First-principles data

Task: estimate the DFT (r2SCAN) result for orthorhombic InSbO4 (indium antimonate) in Cmmm, No. 65 (at T = 300 K).
Answer: lattice thermal conductivity within one 100 nm grain (a) 19 W/(m K), lattice thermal conductivity within one 100 nm grain (b) 10 W/(m K) and lattice thermal conductivity within one 100 nm grain (c) 26 W/(m K)

Q: What does r2SCAN+U give for orthorhombic BaMnO2Br in Cmcm, No. 63 (at T = 300 K)?
A: The lattice thermal conductivity within one 100 nm grain (a) is 3.1 W/(m K), the lattice thermal conductivity within one 100 nm grain (b) is 1.0 W/(m K) and the lattice thermal conductivity within one 100 nm grain (c) is 8.2 W/(m K).

Task: estimate the DFT (r2SCAN) result for monoclinic Ca2P2S6 in P21/c, No. 14 (at T = 300 K).
Answer: lattice thermal conductivity within one 100 nm grain (a) 1.1 W/(m K), lattice thermal conductivity within one 100 nm grain (b) 1.1 W/(m K) and lattice thermal conductivity within one 100 nm grain (c) 1.1 W/(m K)

Q: What does r2SCAN+U give for monoclinic YTiSi2O7 in C2, No. 5 (at T = 300 K)?
A: The lattice thermal conductivity within one 100 nm grain (a) is 5.7 W/(m K), the lattice thermal conductivity within one 100 nm grain (b) is 3.7 W/(m K) and the lattice thermal conductivity within one 100 nm grain (c) is 4.8 W/(m K).

Q: What does DFT (r2SCAN) give for trigonal MgTiTeO6 in P-31c, No. 163 (at T = 300 K)?
A: The lattice thermal conductivity within one 100 nm grain (a) is 5.6 W/(m K), the lattice thermal conductivity within one 100 nm grain (b) is 5.6 W/(m K) and the lattice thermal conductivity within one 100 nm grain (c) is 3.5 W/(m K).

Q: What does r2SCAN+U give for tetragonal FeHfSbO6 in P42nm, No. 102 (at T = 300 K)?
A: The lattice thermal conductivity within one 100 nm grain (a) is 7.1 W/(m K), the lattice thermal conductivity within one 100 nm grain (b) is 7.1 W/(m K) and the lattice thermal conductivity within one 100 nm grain (c) is 5.8 W/(m K).